DFT results

Calculations on LaNpO2Cl2 (P4mm) with r2SCAN meta-GGA yield an electron density of states mass of 3.7 m_e, an effective density of conduction states at 300 K of 1.8e+20 per cm³, a distance to the next conduction band of its spin of 0.01 eV, a hole mass of 11 m_e, a hole density of states mass of 13 m_e and an effective density of valence states at 300 K of 1.2e+21 per cm³.
Calculations on BiCmO3 (C2/m) with r2SCAN meta-GGA yield a sizes of spin moments (with spin-orbit coupling, Cm) of 6.23 μB.
Calculations on C14H14BrNO2 (Cc) with r²SCAN+rVV10 yield a distance to the next valence band of 0.00 eV.
With r2SCAN meta-GGA, we obtain for Sc6GeSb2Te3 (C2/m) an electrons per atom (filled shells, Sb 5s) of 1.6, a band centre from the Fermi level (filled shells, Sb 5s) of -10.00 eV, an electrons per atom (filled shells, Sb 5p) of 4.0, a band centre from the Fermi level (filled shells, Sb 5p) of -3.05 eV, an electrons per atom (filled shells, Te 5s) of 1.7 and a band centre from the Fermi level (filled shells, Te 5s) of -12.46 eV.
Calculations on amorphous In55Zn26W19 oxide with r²SCAN+rVV10 (remark: a learned potential made the glass; this method failed its lab check; its conductivities tend to be low) yield a Allen-Feldman thermal conductivity (100 K) of 0.407 W/(m K), a Allen-Feldman thermal conductivity (150 K) of 0.523 W/(m K), a Allen-Feldman thermal conductivity (200 K) of 0.601 W/(m K), a Allen-Feldman thermal conductivity (250 K) of 0.654 W/(m K), a Allen-Feldman thermal conductivity (400 K) of 0.737 W/(m K) and a Allen-Feldman thermal conductivity (500 K) of 0.763 W/(m K).
Calculations on Ag2InSnSb2 (R3m) (-1.5% uniaxial strain along [0001]) with r2SCAN meta-GGA yield a lattice constant a of 4.996 Å, a lattice constant c of 21.33 Å, a density of 7.484 g/cm³, a mean distance to the nearest neighbour of 2.833 Å, a shortest distance from Ag to its first shell of neighbours of 2.819 Å and a longest distance from Ag to its first shell of neighbours of 3.003 Å.
Calculations on Ta2Co6B (Fm-3m) with r2SCAN meta-GGA yield a density of 12.05 g/cm³, an energy above competing phases of 89 meV/atom, a cohesive energy of 5.77 eV/atom and a states at Fermi level of 0.47 per eV per atom.
With r2SCAN meta-GGA, we obtain for Ti2FeAl2 (I41/amd) a reflectance (450 nm) of 56 %, a reflectance (550 nm) of 57 %, a reflectance (633 nm) of 59 % and a reflectance (650 nm) of 60 %.
With r2SCAN meta-GGA, we obtain for Rb2KBa2W2O8(AsO4) (P-1) an electronic permittivity of 2.56, a lowest optical vibration at Γ of 26 cm⁻¹ and a highest vibration at Γ, with the longitudinal shift of 950 cm⁻¹.
Calculations on Sr2NiP (Amm2) with SevenNet-0 (machine-learned potential) yield a lowest optical phonon at the zone centre (negative if imaginary) of 78.00 cm⁻¹.
Calculations on LaYS3 (Pnma) with r²SCAN shifted to the HSE06 gap yield a theoretical onset above band gap of 0.83 eV, an onset of direct absorption at 10 per μm of 3.14 eV, a direct absorption at 589 nm of 0.73 per μm and an efficiency of an ideal solar cell 0.5 μm thick by direct absorption of 11.7 %.
With r2SCAN meta-GGA, we obtain for WGe2 on top of InGaAs2 (110) an interface energy of 1.33 J/m².
With r²SCAN+rVV10, we obtain for Nb3Te2 (I4/mmm) a vibrational free energy (50 K) of 27 meV/atom, a vibrational free energy (100 K) of 23 meV/atom, a vibrational free energy (200 K) of 3 meV/atom, a vibrational free energy (298 K) of -29 meV/atom, a vibrational free energy (600 K) of -170 meV/atom and a vibrational free energy (1000 K) of -416 meV/atom.
Calculations on N on O's site in Ba2ZnMoO6 (Fm-3m) with HSE06 hybrid DFT yield a transition level above valence band (+3/+2) of 1.42 eV and a transition level below conduction band (+3/+2) of 2.21 eV.
Calculations on Zr3Nb2Ge3 (P63/mcm) with r2SCAN meta-GGA yield an interband ε2 (3 eV) of 14 and an interband ε2 (5 eV) of 12.
With r2SCAN meta-GGA, we obtain for NbMn3Rh4 (P4/mmm) an interband ε2 (0.5 eV) of 38, an interband ε2 (0.75 eV) of 33, an interband ε2 (1 eV) of 39, an interband ε2 (1.25 eV) of 44, an interband ε2 (1.5 eV) of 45 and an interband ε2 (2 eV) of 26.